| Compound | Space group | Theory | Remark | Magnetic moment [μB per formula unit] |
|---|---|---|---|---|
| MoO2 | C2/m | r²SCAN+U | - | 2.00 |
| AgCoCl<sub>3</sub> | Cmc2<sub>1</sub> | DFT-PBEsol | not the ground state | 3.0 |
| Li4TeO5 | I4/m | DFT-HSE06 | - | 0.00 |
| La<sub>2</sub>Ni<sub>3</sub>MnPb<sub>4</sub> | P-4m2 | AM05 | not the ground state | 3.84 |
| RbTi5O8 | Pm | DFT-r2SCAN | the magnetic order is undecided | 1.00 |
| LaCeGeSi | Amm2 | DFT-r2SCAN | - | 1.26 |
| ErYIr<sub>2</sub> | Fm-3m | DFT-r2SCAN | 4f moments left out; the magnetic order is undecided | 0.00 |
| RbInTe2 | C2/c | r²SCAN+rVV10 | - | 0.00 |
| ZrSi<sub>6</sub> | R-3m | DFT-r2SCAN | - | 0.00 |
| ScCo<sub>8</sub> | I4/mmm | DFT-r2SCAN | - | 13.10 |
| YCr<sub>2</sub>B<sub>6</sub> | Immm | DFT-PBEsol | - | 0.00 |
| zinc-blende InP | F-43m | DFT-HSE06 | - | 0.00 |
| TiVSn<sub>2</sub>S<sub>8</sub> | P2/m | r²SCAN+D3(BJ) | another spin order may be lower | 1.03 |
| LaAuO<sub>2</sub> | R-3m | DFT-r2SCAN | - | 0.00 |
| La11AuNb4O28 | P1 | DFT-HSE06 | - | 0.00 |
| K<sub>4</sub>Ag<sub>6</sub>Se<sub>5</sub> | Amm2 | DFT-PBE | - | 0.00 |